1. ε-lutetium(III) sulfide, 600 K: r2SCAN lattice thermal conductivity 3.1 W/(m K), isotopically pure lattice thermal conductivity 3.1 W/(m K), lattice thermal conductivity in 100 nm grains 1.9 W/(m K), lattice thermal diffusivity 1.8 mm²/s, isochoric heat capacity 1.71 MJ/(m³ K), heat capacity weighted anharmonic linewidth percent of frequency 3.7